{"compound": "Heusler Co2TaAl", "method": "PBE", "calculated energy band gap [eV]": 0.00}
{"compound": "LuTi4C5", "space_group": "R-3m", "method": "r²SCAN", "shear elastic modulus [GPa]": 157, "modulus of elasticity in tension [GPa]": 385}